First-principles data

In7N2PAs4 (space group Imm2), at 3 GPa | r2SCAN | distance from As to its farthest first-shell neighbor 2.574 Å | ΔV/V -3.694 %
anorpiment (As<sub>2</sub>S<sub>3</sub>), external pressure of 0.5 GPa | r²SCAN+D3(BJ) | distance from As to its farthest first-shell neighbor 2.280 Å | ΔV/V -2.706 %